| crystal | space group | theory | remark | result |
|---|---|---|---|---|
| Sn₃O₂F₂ | Pnma, orthorhombic | r2SCAN+rVV10 | - | unit cell volume (28 atoms) 558.9 Å³ |
| LiAgTlAlS₄ | I4̄, tetragonal | DFT-HSE06 | - | unit cell volume 359.6 Å³; number of formula units Z 2 |
| As2Se2S | R-3m | r2SCAN+rVV10 | - | unit cell volume (hexagonal axes, 15 atoms) 332.1 Å³; volume per atom 22.14 Å³ |
| MnFeAs | F4̄3m, cubic | DFT-r2SCAN | - | unit cell volume 177.5 Å³; number of formula units Z 4; volume per atom 14.79 Å³ |
| Sc₂Ga | P6₃/mmc, hexagonal | DFT-r2SCAN | - | unit cell volume 122.0 Å³; number of formula units Z 2 |
| Sr₂ScAlO₆ | Fm3̄m, cubic | TM | - | unit cell volume (40 atoms) 492.5 Å³ |
| cubic potassium bromoplatinate | - | r2SCAN+rVV10 | - | unit cell volume (36 atoms) 1069 Å³; volume per atom 29.69 Å³ |
| Cs2VBr4 | I4/mmm | r2SCAN+U+rVV10 | - | unit cell volume 495.5 Å³; number of formula units Z 2; volume per atom 35.39 Å³ |
| Au₃Bi₃In₂ | Pmmm, orthorhombic | PET-OMat-S (machine-learned potential) | - | unit cell volume (Z = 1) 199.4 Å³; volume per atom 24.93 Å³ |
| SnHg₄SeTe₄ | R3m, rhombohedral | PET-OMAD-S (machine-learned potential) | - | unit cell volume (hexagonal axes, 30 atoms) 802.2 Å³ |
| MoCoSi | F4̄3m, cubic | SevenNet-0 (machine-learned potential) | - | unit cell volume (12 atoms) 168.9 Å³ |
| SrYCuSe₃ | P2₁/m, monoclinic | DFT-HSE06 | - | unit cell volume 305.6 Å³; number of formula units Z 2; volume per atom 25.47 Å³ |
| In4Sc2Ag5Pd | I4mm | MACE-MPA-0 (machine-learned potential) | doubtful: it relaxed to a cell whose proportions differ from the given one's by over 8% | unit cell volume (Z = 2) 484.1 Å³; volume per atom 20.17 Å³ |
| Fe₉Mo₃Co₂ | Amm2, orthorhombic | EAM (force field) | - | unit cell volume 345.5 Å³; number of atoms in the cell 28; volume per atom 12.34 Å³ |
| M'-type lutetium orthotantalate | - | SevenNet-0 (machine-learned potential) | doubtful: this method may have relaxed the cell to another structure than the given one | unit cell volume (Z = 2) 151.5 Å³ |
| rock-salt lithium iodide | - | DFT-HSE06 | - | unit cell volume (Z = 4) 216.3 Å³ |
| In₄Al₂P₃Sb₂As | R3, rhombohedral | DFT-PBEsol | - | unit cell volume (hexagonal axes) 963.3 Å³; number of formula units Z 3 |
| TiGeO₄ | I4₁md, tetragonal | DFT-HSE06 | - | unit cell volume 235.2 Å³; number of formula units Z 4 |
| SrZnGeSe₄ | I222, orthorhombic | DFT-r2SCAN | - | unit cell volume 378.3 Å³; number of atoms in the cell 14 |
| T′-La-438 | - | r2SCAN+rVV10 | - | unit cell volume 404.7 Å³; number of formula units Z 2 |
| TiPtSi | Pnma, orthorhombic | DFT-PBE | - | unit cell volume 179.9 Å³; number of atoms in the cell 12; volume per atom 14.99 Å³ |
| rock-salt BaO | Fm-3m | DFT-r2SCAN | - | unit cell volume (Z = 4) 170.4 Å³; volume per atom 21.30 Å³ |
| molybdenum sulfoselenide | P6̄m2, hexagonal | r2SCAN+D4 | - | unit cell volume 116.5 Å³; number of atoms in the cell 6 |
| Ba5SrLa2Zn8 | I4/mmm | DFT-HSE06 | - | unit cell volume 1029 Å³; number of atoms in the cell 32 |
| In₄AsP₃ | I4̄2m, tetragonal | r2SCAN+rVV10 | - | unit cell volume 417.9 Å³; number of formula units Z 2 |
| ZrV₂B₂ | I4/mmm, tetragonal | DFT-r2SCAN | - | unit cell volume (10 atoms) 116.4 Å³ |
| Na2BaSnTe4 | I-42m | r2SCAN+rVV10 | - | unit cell volume 580.8 Å³; number of atoms in the cell 16 |
| CaAu | Cmcm, orthorhombic | r2SCAN+rVV10 | - | unit cell volume 198.0 Å³; number of formula units Z 4 |
| Rb₂Ge₃Te₅ | C2/m, monoclinic | DFT-r2SCAN | - | unit cell volume (Z = 2) 730.0 Å³; volume per atom 36.50 Å³ |
| Fe₇Ni₅ | P4/mmm, tetragonal | DFT-r2SCAN | - | unit cell volume 135.7 Å³; number of formula units Z 1 |
| Mg₂FeRh₅B₂ | P4/mbm, tetragonal | DFT-r2SCAN | - | unit cell volume (Z = 2) 252.8 Å³ |
| TlHg₃O₂F₃ | Cm, monoclinic | DFT-PBE | - | unit cell volume 364.9 Å³; number of formula units Z 2 |